Simulation summary

crystal; space group; functional; remark; result
1T-TiSe2; P-3m1; PBE+D3(BJ); -; "volume of the conventional unit cell (Z = 1) 61.36 Å³; volume per atom 20.45 Å³"
Ba3MoS6; P1; r2SCAN; -; volume of the conventional unit cell (80 atoms) 2282 Å³
C9H11NO3; P1; HSE06+D3; -; "volume of the conventional unit cell 217.1 Å³; number of atoms in the cell 24; volume per atom 9.048 Å³"
double perovskite Sr2FeNbO6; I4/m; PBEsol; not the ground state; volume of the conventional unit cell (20 atoms) 247.4 Å³
BaAu2Ga2; I4/mmm; mBEEF; -; "volume of the conventional unit cell 229.1 Å³; number of formula units Z 2"
CoNiGeSi3; R3m; HSE12+SOC; -; volume of the conventional unit cell (hexagonal axes, Z = 3) 232.8 Å³
Fe2Pt3Ni; C2/m; PBEsol; -; "volume of the conventional unit cell (12 atoms) 159.2 Å³; volume per atom 13.27 Å³"
rock-salt ThN; Fm-3m; LDA; -; "volume of the conventional unit cell 133.2 Å³; number of formula units Z 4; volume per atom 16.65 Å³"
TaMoN; P4/nmm; PBEsol; -; "volume of the conventional unit cell (Z = 2) 72.99 Å³; volume per atom 12.16 Å³"
CsTlPb2F6; R3; PBE; -; "volume of the conventional unit cell (hexagonal axes, Z = 3) 675.9 Å³; volume per atom 22.53 Å³"
La2TaN3O; Immm; PBEsol; -; "volume of the conventional unit cell 204.1 Å³; number of formula units Z 2"
Ta2Nb2VN5; P-6m2; PBEsol; -; "volume of the conventional unit cell 102.3 Å³; number of formula units Z 1; volume per atom 10.23 Å³"
Pr2O2S; P63/mmc; r2SCAN+rVV10; -; "volume of the conventional unit cell 191.8 Å³; number of atoms in the cell 10; volume per atom 19.18 Å³"
HfAu4Zn; Cmmm; HSE03; -; volume of the conventional unit cell (Z = 2) 210.9 Å³
Ta2Si4C5; R-3m; rVV10; -; volume of the conventional unit cell (hexagonal axes, 33 atoms) 381.3 Å³
KLaTiO4; P4/nmm; PBEsol; -; "volume of the conventional unit cell (14 atoms) 195.3 Å³; volume per atom 13.95 Å³"
IrRhNi4Al6; I4mm; HSEsol; -; volume of the conventional unit cell (24 atoms) 290.4 Å³
CoNi3Pt4; I4/mmm; EAM (force field); -; volume of the conventional unit cell (Z = 2) 202.9 Å³
cubic Hf3N4; I-43d; MS2; -; "volume of the conventional unit cell 294.8 Å³; number of formula units Z 4"
kravtsovite (PdAg2S); -; MACE-MPA-0 (machine-learned potential); -; "volume of the conventional unit cell 285.4 Å³; number of formula units Z 4"
TaAsO5; P4/n; r2SCAN+D3(BJ)-ATM; -; "volume of the conventional unit cell 171.6 Å³; number of formula units Z 2"
Ba2Pd2Ag; C2/c; HSE06; -; volume of the conventional unit cell (Z = 4) 548.1 Å³
TeO2; Pca21; r2SCAN; -; volume of the conventional unit cell (24 atoms) 376.1 Å³
hexagonal GeO2; -; LAK; -; volume of the conventional unit cell (9 atoms) 124.5 Å³
Cd5S3Se2; R3m; PBEsol; -; "volume of the conventional unit cell (hexagonal axes) 784.3 Å³; number of formula units Z 3; volume per atom 26.14 Å³"
BaSr2Cu3O6; C2/m; r2SCAN; -; volume of the conventional unit cell (Z = 2) 332.2 Å³
Ti2Nb2Co5Ni; P4/mmm; PBE; -; volume of the conventional unit cell (10 atoms) 132.4 Å³
Rb2Y9Se9; I4/mmm; r2SCAN; -; "volume of the conventional unit cell 1149 Å³; number of atoms in the cell 40"
SnCdHg3S5; R3m; LDA; -; "volume of the conventional unit cell (hexagonal axes) 778.2 Å³; number of atoms in the cell 30"
wurtzite-stannite Cu2HgGeS4; -; r2SCAN; -; volume of the conventional unit cell (16 atoms) 318.6 Å³
TeS2; P-3; rev-vdW-DF2; -; volume of the conventional unit cell (9 atoms) 223.4 Å³
Mg2Pb2S3Se; Cmm2; GAM; -; "volume of the conventional unit cell 491.7 Å³; number of atoms in the cell 16"